Calculated properties

Calculations on CuAlBr4 (space group P-42c) with rev-vdW-DF2 yield a unit cell volume of 340.3 Å³, a number of formula units Z of 2 and a volume per atom of 28.36 Å³.

With r2SCAN meta-GGA, we obtain for Mo2MnCr2Fe (space group C2/m) a unit cell volume (12 atoms) of 148.8 Å³.

Calculations on CoNi2H (space group P-3m1) with r2SCAN meta-GGA yield a unit cell volume (4 atoms) of 33.80 Å³ and a volume per atom of 8.450 Å³.

With DFT (PBEsol), we obtain for Cd2HgZnSTe3 (space group Amm2) a unit cell volume (16 atoms) of 482.0 Å³.

With r2SCAN meta-GGA, we obtain for ZrPdCuSi2 (space group I-4m2) a unit cell volume (10 atoms) of 150.1 Å³ and a volume per atom of 15.01 Å³.

With PET-OMat-S (machine-learned potential), we obtain for orthorhombic tridymite (SiO2) (space group C2221) a unit cell volume (Z = 8) of 374.9 Å³ and a volume per atom of 15.62 Å³.

With DFT (PBEsol), we obtain for Zn$_{3}$S$_{2}$Se (space group P31m, #157) a unit cell volume (12 atoms) of 242.7 Å³.

With r2SCAN+rVV10, we obtain for Ag$_{2}$BaGeS$_{4}$ (space group I$\bar{4}$2m, #121) a unit cell volume (Z = 2) of 371.5 Å³ and a volume per atom of 23.22 Å³.

Calculations on rhombohedral Bi2Se3 (space group R-3m) with PET-OMAD-S+D3(BJ) (machine-learned potential) yield a unit cell volume (hexagonal axes) of 398.5 Å³, a number of formula units Z of 3 and a volume per atom of 26.57 Å³.

Calculations on GdAu$_{6}$In$_{6}$ intermetallic (space group C2/m, #12) with PBE+U yield a unit cell volume (Z = 2) of 563.2 Å³.

With DFT (PBEsol), we obtain for ScAgSSe (space group R3m) a unit cell volume (hexagonal axes, Z = 3) of 258.5 Å³ and a volume per atom of 21.54 Å³.

Calculations on Zr2In2CN3 (space group P4/mmm) with PET-OMat-S (machine-learned potential) yield a unit cell volume (Z = 1) of 103.5 Å³.

With PET-MAD-S 1.6 (machine-learned potential), we obtain for Zr3Ga2 (space group P4/mbm) a unit cell volume of 199.9 Å³, a number of formula units Z of 2 and a volume per atom of 19.99 Å³.

With r2SCAN meta-GGA, we obtain for the rubidium sodium vanadium oxide RbNa$_{2}$VO$_{4}$ (space group Pmn2$_{1}$, #31) a unit cell volume of 258.9 Å³, a number of formula units Z of 2 and a volume per atom of 16.18 Å³.

With PET-MAD-S 1.6 (machine-learned potential), we obtain for WMo2Al8 (space group C2/m) a unit cell volume of 328.4 Å³, a number of formula units Z of 2 and a volume per atom of 14.93 Å³.

With r2SCAN meta-GGA, we obtain for Pd$_{6}$Ge$_{2}$P (space group Pnma, #62) a unit cell volume (Z = 4) of 537.5 Å³.